chalcopyrite CuGaSe$_{2}$ by DFT-r2SCAN -> cell volume V 349.0 Å³, number of formula units Z 4, volume per atom 21.81 Å³
trigonal Na1 O1 S1 Y1 (space group #156) by DFT-PBEsol -> volume of the conventional unit cell (Z = 1) 99.63 Å³
fct CoPt by DFT (LDA) -> cell volume (Z = 1) 25.19 Å³
orthorhombic Al3 Au2 Hf1 Pt1 Ti2 (space group #38) by DFT-HSE06 -> unit cell volume (Z = 2) 304.8 Å³, volume per atom 16.94 Å³